Simulation summary

Compound  Space group  Functional  Remark  Result
non-crystalline 80TeO₂·20WO₃  -  r2SCAN+rVV10  a learned potential made the glass  minimum thermal conductivity κ_min at 300 K from the Cahill model 0.59 W m-1 K-1; κ_min (Cahill-Pohl, high-T limit) 0.61 W m-1 K-1; longitudinal acoustic velocity 3.18 km/s; transverse sound velocity 1.79 km/s
GaLaRh₂Si  I4mm  r2SCAN meta-GGA  -  bulk elastic modulus 122 GPa